Simulation summary

Mg4Rh7As6 in Im-3m, cubic was studied in PBEsol, quasi-harmonic to first order, at constant pressure, with the electrons' part, if any, where its heat capacity at constant pressure at 300 K by PBEsol equals 408 J/(mol K).
Within PBEsol, quasi-harmonic to first order, at constant pressure, Al3B4N in Cm is found to have a heat capacity at constant pressure at 300 K by PBEsol of 124.8 J/(mol K).
Within PBEsol, quasi-harmonic to first order, at constant pressure, with the electrons' part, if any, Lu3YSn2C2 in P3m1, trigonal is found to have a heat capacity at constant pressure at 300 K by PBEsol of 185.6 J/(mol K).
ScTh2PSe4 in C2/c, monoclinic was studied in PBEsol, quasi-harmonic to first order, at constant pressure, where its heat capacity at constant pressure at 300 K by PBEsol equals 192.0 J/(mol K).